DFT results

PET-OMAD-S (machine-learned potential) predicts that Sc<sub>2</sub>Ni<sub>2</sub>Ge (Immm) has a lowest ω<sub>opt</sub>(Γ) (< 0 if imaginary) of 100.4 cm-1. PET-OMAD-S (machine-learned potential) predicts that Ti<sub>5</sub>AlC<sub>2</sub> (P-6m2) has a lowest ω<sub>opt</sub>(Γ) (< 0 if imaginary) of 75.23 cm-1. optB88-vdW gives WTiS<sub>2</sub>Se<sub>2</sub> (P-6m2) a lowest ω<sub>opt</sub>(Γ) (< 0 if imaginary) of 20.14 cm-1. optB88-vdW predicts that CuInSiS<sub>4</sub> (I-4) has a lowest ω<sub>opt</sub>(Γ) (< 0 if imaginary) of 71.28 cm-1. MACE-MPA-0 (machine-learned potential) gives MoCr<sub>7</sub> (I4/mmm) (+2% (001) biaxial strain) a lowest ω<sub>opt</sub>(Γ) (< 0 if imaginary) of 149.2 cm-1. DFT-PBEsol gives ScPdIn (Cmcm) a lowest ω<sub>opt</sub>(Γ) (< 0 if imaginary) of -37.41 cm-1. SevenNet-l3i5 (machine-learned potential) predicts that Hf4SnPbAs6 (I-42m) (+1.6% biaxial strain in the (100) plane, other dimensions held) has a lowest ω<sub>opt</sub>(Γ) (< 0 if imaginary) of 26.64 cm-1. PET-OMat-S (machine-learned potential) predicts that LiInP (P-3m1) has a lowest ω<sub>opt</sub>(Γ) (< 0 if imaginary) of 55.73 cm-1. DFT-PBEsol predicts that Ru<sub>3</sub>Sn<sub>2</sub>Si (Cmmm) has a lowest ω<sub>opt</sub>(Γ) (< 0 if imaginary) of 55.56 cm-1. DFT-r2SCAN predicts that BiSbSe<sub>3</sub> (P2<sub>1</sub>/m) has a lowest ω<sub>opt</sub>(Γ) (< 0 if imaginary) of 24.41 cm-1. r2SCAN+D3(BJ) gives Sc2YAl2N5 (R3m) a lowest ω<sub>opt</sub>(Γ) (< 0 if imaginary) of 115.5 cm-1, an average high-frequency dielectric constant of 8.149 and an isotropically averaged refractive index n(λ → ∞) of 2.855. Tersoff (force field) predicts that zinc-blende Si<sub>0.5</sub>Ge<sub>0.5</sub> (F-43m) (-1.2% (110) biaxial strain) has a lowest ω<sub>opt</sub>(Γ) (< 0 if imaginary) of 450.4 cm-1. SevenNet-0 (machine-learned potential) gives Hf2Ti2C3 (I4/mmm) a lowest ω<sub>opt</sub>(Γ) (< 0 if imaginary) of 144.8 cm-1. DFT-PBEsol predicts that TaVCu<sub>6</sub>Zn<sub>4</sub> (I4/mmm) ([110], [001] shear strain component = +1.2%) has a lowest ω<sub>opt</sub>(Γ) (< 0 if imaginary) of 85.76 cm-1. DFT-PBEsol gives ThSeF<sub>2</sub> (Pmmn) (cell parameters taken from ThSF<sub>2</sub>) a lowest ω<sub>opt</sub>(Γ) (< 0 if imaginary) of 80.15 cm-1. DFT-HSE06 predicts that InGa3N4 (Pmm2) has a lowest ω<sub>opt</sub>(Γ) (< 0 if imaginary) of 116.8 cm-1. DFT-r2SCAN gives Sn4SSeTe2 (R-3m) (at 3 GPa) a lowest ω<sub>opt</sub>(Γ) (< 0 if imaginary) of -27.88 cm-1. DFT-PBEsol predicts that ZnNbF<sub>6</sub> (P312) (+1.6% (0001) biaxial strain) has a lowest ω<sub>opt</sub>(Γ) (< 0 if imaginary) of 109.2 cm-1. PET-MAD-S 1.6 (machine-learned potential) predicts that Y<sub>2</sub>ZnIn (Amm2) has a lowest ω<sub>opt</sub>(Γ) (< 0 if imaginary) of 95.15 cm-1. DFT-PBEsol predicts that TaWMoC<sub>3</sub> (R3) has a lowest ω<sub>opt</sub>(Γ) (< 0 if imaginary) of 206.9 cm-1, a phonon-induced electrical resistivity parallel to the basal plane at room temperature of 17.43 μΩ·cm, a ρ<sub>ph</sub>(300 K) along c of 22.07 μΩ·cm, a λ<sub>ep</sub> of 0.428 and an electronic mean free path at room temperature of 6.522 nm. PET-MAD-S 1.6 (machine-learned potential) predicts that Pb<sub>3</sub>HgSeTe<sub>3</sub> (Amm2) has a lowest ω<sub>opt</sub>(Γ) (< 0 if imaginary) of 24.51 cm-1. MACE-MPA-0 (machine-learned potential) predicts that D019 Fe<sub>3</sub>Sn (P6<sub>3</sub>/mmc) has a lowest ω<sub>opt</sub>(Γ) (< 0 if imaginary) of 70.16 cm-1. DFT-PBEsol predicts that Hf<sub>2</sub>VGe<sub>2</sub> (P4/mbm) has a lowest ω<sub>opt</sub>(Γ) (< 0 if imaginary) of 74.75 cm-1. PET-MAD-S 1.6 (machine-learned potential) predicts that lithium zinc arsenide (P4/nmm) has a lowest ω<sub>opt</sub>(Γ) (< 0 if imaginary) of 94.78 cm-1. PBEsol+U gives cubic perovskite BaFeO<sub>3</sub> (pressurized to 6 GPa) a lowest ω<sub>opt</sub>(Γ) (< 0 if imaginary) of 183.5 cm-1. DFT-r2SCAN gives Y<sub>2</sub>CuAgSn (Amm2) (pressurized to 6 GPa) a lowest ω<sub>opt</sub>(Γ) (< 0 if imaginary) of 82.78 cm-1. DFT-r2SCAN gives Cs<sub>3</sub>Br<sub>2</sub>I (P-3m1) a lowest ω<sub>opt</sub>(Γ) (< 0 if imaginary) of 36.40 cm-1. DFT-HSE06 predicts that LaAuO (P4/nmm) has a lowest ω<sub>opt</sub>(Γ) (< 0 if imaginary) of 44.78 cm-1. DFT-r2SCAN gives ZrCoNiSi<sub>2</sub> (I-4m2) (uniaxially strained by -1% along [001]) a lowest ω<sub>opt</sub>(Γ) (< 0 if imaginary) of 162.8 cm-1. GFN1-xTB (tight binding) predicts that CV<sub>2</sub> (P-3m1) (uniaxially strained by -2.4% along [11-20]) has a lowest ω<sub>opt</sub>(Γ) (< 0 if imaginary) of 147.2 cm-1. AM05 predicts that MgHfIr2 (Fm-3m) has a lowest ω<sub>opt</sub>(Γ) (< 0 if imaginary) of 157.4 cm-1. DFT-PBEsol gives In<sub>5</sub>GaAs<sub>3</sub>Sb<sub>3</sub> (P3m1) a lowest ω<sub>opt</sub>(Γ) (< 0 if imaginary) of 23.53 cm-1, a mean κ<sub>lat</sub> (T = 300 K) of 6.015 W/m·K, a κ<sub>L</sub> perpendicular to c at room temperature of 6.444 W/m·K and an average lattice thermal conductivity of the isotopically pure crystal at room temperature of 6.032 W/m·K.